Simulation summary

1. RbK2H3 [P-3m1]: r2SCAN + spin-orbit coupling valence spin splitting 0.00 meV, valence spin splitting coefficient α 0.00 eV Å, conduction spin splitting 0.00 meV, conduction spin splitting coefficient α 0.00 eV Å
2. Pd7Al3 [C2/m]: r2SCAN electrons per atom (filled shells, Pd 4d) 9.4, band centre from the Fermi level (filled shells, Pd 4d) -3.21 eV, electrons per atom (filled shells, Al 3p) 2.0, band centre from the Fermi level (filled shells, Al 3p) -4.03 eV
3. BaRuIn₂Ga [P4/mmm, no. 123]: r2SCAN absorption of a small sphere in water (400 to 700 nm) 11 μm²/μm³, absorption of a small sphere in water (700 to 1350 nm) 3.6 μm²/μm³
4. Tl3NbS4 [I-43m]: HSE06 calculated band gap 3.13 eV [measured: band gap 2.58 eV]
5. BaMg(CO₃)₂ [R3̄, no. 148], fluorine incorporated on the oxygen sublattice (F_O): r2SCAN with HSE06 band edges transition level above valence band (+1/0) 3.21 eV, transition level below conduction band (+1/0) 3.04 eV, transition level above valence band (0/-1) 3.42 eV, transition level below conduction band (0/-1) 2.83 eV
6. alpha-Al₂O₃ [R3̄c, no. 167], magnesium–fluorine complex (Mg_Al–F_O): r2SCAN transition level above valence band (0/-2) 7.23 eV
7. ZnSO4 [Pnma]: r2SCAN elongation of the equilibrium shape 1.21, flatness of the equilibrium shape 1.23, share of the equilibrium shape on its main form of face 44 %, mean surface energy of the equilibrium shape 0.52 J/m², formation energy of a 5 nm particle -1.517 eV per atom, sphericity of the equilibrium shape 0.912
8. CuAlTe2 [I-42d]: r2SCAN + spin-orbit coupling undoped Seebeck coefficient (a, 900 K) -233 μV/K, undoped Seebeck coefficient (c, 900 K) -174 μV/K
9. Mn₂VO₅ [C2/c, no. 15]: r2SCAN+U mean Bader basin volume (Mn) 9.2 Å³, mean Bader basin volume (V) 7.6 Å³, mean Bader basin volume (O) 14.5 Å³
10. monoclinic ZrO₂, palladium interstitial migration, doubly positive: r2SCAN migration barrier (within the (1 0 0) plane) 3.51 eV, upper bound on the migration barrier (in all three dimensions) 3.91 eV
11. amorphous In₂O₃, ruthenium incorporated on the indium site (Ru_In): HSE06 (remark: this method missed its lab check; a learned potential made the glass; often inside a band) standard deviation over sites of the vertical level above valence band (charge +2 to +3) 0.22 eV, standard deviation over sites of the vertical level above valence band (charge +2 to +1) 0.11 eV
12. YScO2Se [P21/m], interstitial H, in the growth that favours it most: r2SCAN with HSE06 band edges formation energy with Fermi level at valence band top (charge +1) 0.19 eV, formation energy with Fermi level at valence band top (charge 0) 2.60 eV, formation energy with Fermi level at valence band top (charge -1) 3.53 eV